{"compound": "ordered Cd0.5Hg0.5Se", "space_group": "P4/mmm, No. 123", "method": "SevenNet-0 (machine-learned potential)", "Γ-point frequency of the computational cell's topmost phonon branch [1/cm]": 145.2, "ΔH_mix relative to CdSe (Fm-3m) and HgSe (Fm-3m) [meV atom⁻¹]": 8.016}
{"compound": "CaMgTi2O6 (calcium magnesium titanium oxide)", "space_group": "R3, No. 146", "method": "LDA", "Γ-point frequency of the computational cell's topmost phonon branch [1/cm]": 749.0, "ΔH_mix relative to MgTiO3 (R-3) and CaTiO3 (R-3) [meV atom⁻¹]": 5.671}
{"compound": "Ba2Ca3Bi2O2 (barium calcium bismuth oxide)", "space_group": "P-4m2, No. 115", "method": "HSE06", "Γ-point frequency of the computational cell's topmost phonon branch [1/cm]": 428.2}
{"compound": "Mg3BeC8 (magnesium beryllium carbide)", "space_group": "Immm, No. 71", "method": "r2SCAN+rVV10", "Γ-point frequency of the computational cell's topmost phonon branch [1/cm]": 2126}
{"compound": "La4Te3SeCl4", "space_group": "Fmm2, No. 42", "method": "SevenNet-0+D3(BJ) (machine-learned potential)", "Γ-point frequency of the computational cell's topmost phonon branch [1/cm]": 191.9}
{"compound": "HfTiSi2S8", "space_group": "I-4m2", "method": "PET-OMat-S (machine-learned potential)", "Γ-point frequency of the computational cell's topmost phonon branch [1/cm]": 576.7}
{"compound": "ordered PtSe1.5S0.5", "space_group": "P2/m, No. 10", "method": "r2SCAN+D3(BJ)", "Γ-point frequency of the computational cell's topmost phonon branch [1/cm]": 326.5, "ΔH_mix relative to PtS2 (R-3m) and PtSe2 (R-3m) [meV atom⁻¹]": 4.402}
{"compound": "Ga2Te2Se", "space_group": "I41md, No. 109", "method": "LC-ωPBE", "Γ-point frequency of the computational cell's topmost phonon branch [1/cm]": 301.6}
{"compound": "YSi (yttrium silicide)", "space_group": "P21/m, No. 11", "method": "PET-OMat-S (machine-learned potential)", "Γ-point frequency of the computational cell's topmost phonon branch [1/cm]": 334.0}
{"compound": "KNaTeBr2Cl4", "space_group": "C2, No. 5", "method": "r²SCAN", "Γ-point frequency of the computational cell's topmost phonon branch [1/cm]": 263.2, "ΔH_mix relative to KNaTeBr6 (P312) and KNaTeCl6 (P312) [meV atom⁻¹]": -1.047}
{"compound": "CsPSO2", "space_group": "Immm, No. 71", "method": "r²SCAN", "Γ-point frequency of the computational cell's topmost phonon branch [1/cm]": 1236}
{"compound": "MgCd2Se2Te", "space_group": "Cm", "method": "r²SCAN", "Γ-point frequency of the computational cell's topmost phonon branch [1/cm]": 278.7}
{"compound": "SrCa3Hg2Ge2", "space_group": "P-4m2", "method": "r²SCAN", "Γ-point frequency of the computational cell's topmost phonon branch [1/cm]": 198.3, "ΔH_mix relative to Sr2HgGe (Fm-3m) and Ca2HgGe (Fm-3m) [meV atom⁻¹]": 7.228}
{"compound": "Fe-Ni compound Fe2Ni", "space_group": "C2/m, No. 12", "method": "MEAM (force field)", "Γ-point frequency of the computational cell's topmost phonon branch [1/cm]": 277.2}
{"compound": "CaMgSeS", "space_group": "Amm2, No. 38", "method": "SevenNet-0+D3(BJ) (machine-learned potential)", "Γ-point frequency of the computational cell's topmost phonon branch [1/cm]": 332.9}
{"compound": "RbKCu2O2 (rubidium potassium copper oxide)", "space_group": "Amm2, No. 38", "method": "r²SCAN", "Γ-point frequency of the computational cell's topmost phonon branch [1/cm]": 627.9, "ΔH_mix relative to KCuO (Cmcm) and RbCuO (Cmcm) [meV atom⁻¹]": 6.435}
{"compound": "ordered Sr0.25Ca0.75O", "space_group": "Pm-3m, No. 221", "method": "PBEsol", "Γ-point frequency of the computational cell's topmost phonon branch [1/cm]": 394.5, "ΔH_mix relative to SrO (Fm-3m) and CaO (Fm-3m) [meV atom⁻¹]": 41.20}
{"compound": "ordered InBr2.5Cl0.5", "space_group": "P1, No. 1", "method": "r2SCAN+D4", "Γ-point frequency of the computational cell's topmost phonon branch [1/cm]": 248.7, "ΔH_mix relative to InCl3 (C2/m) and InBr3 (C2/m) [meV atom⁻¹]": 1.510}
{"compound": "InCuSnS3", "space_group": "Ama2", "method": "MACE-MPA-0 (machine-learned potential)", "Γ-point frequency of the computational cell's topmost phonon branch [1/cm]": 264.5}
{"compound": "TiSn3O8 (titanium tin oxide)", "space_group": "Immm, No. 71", "method": "PBEsol", "Γ-point frequency of the computational cell's topmost phonon branch [1/cm]": 744.0, "ΔH_mix relative to SnO2 (P42/mnm) and TiO2 (P42/mnm) [meV atom⁻¹]": 25.59}
{"compound": "Ag2B2TeSe3", "space_group": "C2, No. 5", "method": "HSE06", "Γ-point frequency of the computational cell's topmost phonon branch [1/cm]": 597.9}